At the DFT (r2SCAN) level, AlTi4N3 MAX phase shows an ωp of 1.7 eV, a ⟨v_F²⟩^(1/2) of 0.30 ×10⁶ m/s, a spin-summed density of states at the Fermi energy of 0.13 per eV per atom, an electron-phonon coupling strength of 0.12, a λtr of 0.14 and a median phonon energy weighted by α_tr²F(ω)/ω of 34 meV.

At the hybrid DFT (HSE06) level, hexagonal N3 Ta2 Zr1 in P63/mmc, No. 194 shows a N(E) within ~0.4 eV of EF of 0.282 states/eV per atom.

According to r2SCAN+U+rVV10, rhombohedral Br6 Na1 Ni1 Rb2 in R-3m, No. 166 has a Ni 3d partial density of states at the Fermi level per eV per Ni atom of 0.18 and a Br 4p partial density of states at the Fermi level per eV per Br atom of 0.85.

At the MS0 level, Hf2PtSe6 in P-3m1 (on the lattice of Hf2PtS6) shows a N(E) within ~0.2 eV of EF of 0.114 states/eV per atom.

According to DFT (r2SCAN), hexagonal As1 C1 Ti1 V1 in P63mc, No. 186 has an absorption cross section per unit volume of a small sphere in water from 400 to 700 nm of 14 μm²/μm³ and an absorption cross section per unit volume of a small sphere in water from 700 to 1350 nm of 4.5 μm²/μm³.

According to r2SCAN shifted to the HSE06 gap, monoclinic Bi2 Br2 Mg1 Mn1 S4 in C2/m, No. 12 has a calculated energy difference ΔE (absorption onset minus band gap) of 0.33 eV, an optical absorption edge at 10 μm⁻¹ (direct transitions only) of 3.23 eV, an absorption coefficient at 589 nm from direct transitions of 0.00 per μm and a η_max of an ideal 0.5 μm thick solar cell (direct transitions only) of 6.4 %.

According to PBEsol+DMFT, trigonal Mo1 Nb1 W1 in P3m1, No. 156 (under 16 GPa pressure) has a largest paramagnetic-state d-shell local moment at long times of 0.062 Bohr magnetons, a maximum equal-time d-shell moment of 1.732 Bohr magnetons and a quasiparticle mass enhancement factor m*/mb of 1.053.

According to r2SCAN with HSE06 band edges, a lithium vacancy in monoclinic Li4 O5 Se1 in C2/c, No. 15 (Wyckoff position 8f (0.11, 0.17, 0.44), at the chemical potential limit most favorable to the defect) (remark: further charges may be stable) has a defect formation energy at the valence band maximum (q = +1) of 2.84 eV, a defect formation energy at the valence band maximum (q = 0) of 2.01 eV and a defect formation energy at the valence band maximum (q = -1) of 3.85 eV.